PET-OMAD-S (machine-learned potential) run on TaVPt2 (P4/mmm) finished: cell volume V (Z = 1) = 59.30 Å³, volume per atom = 14.83 Å³
r²SCAN run on Hf6NiN4 (Cmcm) finished: cell volume V = 587.8 Å³, number of formula units Z = 4
r²SCAN run on ZnRbSb (P63/mmc) finished: cell volume V (Z = 2) = 201.9 Å³
r²SCAN run on SnCo2Zr (I4/mmm) finished: cell volume V (Z = 2) = 122.7 Å³
r²SCAN run on NbScC2 (R-3m) finished: cell volume V (hexagonal axes) = 141.2 Å³, number of formula units Z = 3, volume per atom = 11.77 Å³
PBEsol run on SnCdS2 (P4/mmm) finished: cell volume V = 85.80 Å³, number of atoms in the cell = 4
r²SCAN run on Fe7Ta6 (R-3m) finished: cell volume V (hexagonal axes, Z = 3) = 555.9 Å³, volume per atom = 14.25 Å³
EAM (force field) run on Cu5NiPt2 (R3m) finished: cell volume V (hexagonal axes, Z = 3) = 294.0 Å³
PBEsol run on AlZn2Co3 (I4/mmm) finished: cell volume V (Z = 4) = 270.8 Å³
rev-vdW-DF2 run on ordered Si0.75Sn0.25 (Pm-3m) finished: cell volume V (4 atoms) = 74.55 Å³
PBE run on WC-type VN (P-6m2) finished: cell volume V = 17.24 Å³, number of atoms in the cell = 2
LDA run on B2 GaNi (Pm-3m) finished: cell volume V = 23.09 Å³, number of formula units Z = 1
PET-OMat-S (machine-learned potential) run on wurtzite GaSb (P63mc) finished: cell volume V (Z = 2) = 120.1 Å³, volume per atom = 30.04 Å³
PBEsol run on ordered Ge0.2Si0.8C (R3m) finished: cell volume V (hexagonal axes, 30 atoms) = 329.9 Å³
MACE-MPA-0 (machine-learned potential) run on HfPd6Al (Amm2) finished: cell volume V = 753.2 Å³, number of formula units Z = 6, volume per atom = 15.69 Å³
PBEsol run on Au3RhMg4 (Im-3m) finished: cell volume V (Z = 2) = 263.8 Å³, volume per atom = 16.49 Å³